r²SCAN+rVV10 run on Tl6SI2Cl2 (space group C2/m) finished: average Bader charge of Tl = 0.59 e, average Bader charge of S = -0.99 e, average Bader charge of I = -0.56 e, average Bader charge of Cl = -0.70 e
r2SCAN run on Zn4Ta3 (space group I4/mmm) finished: average Bader charge of Ta = 0.38 e, average Bader charge of Zn = -0.28 e
r²SCAN+rVV10 run on C10H10O12Zn2 (space group P2_1/c) finished: average Bader charge of Zn = 1.42 e, average Bader charge of H = 0.54 e, average Bader charge of C = 0.70 e, average Bader charge of O = -1.26 e
r2SCAN run on Mo2Ti2C3 (space group C2/m) finished: average Bader charge of Ti = 1.65 e, average Bader charge of Mo = 0.90 e, average Bader charge of C = -1.70 e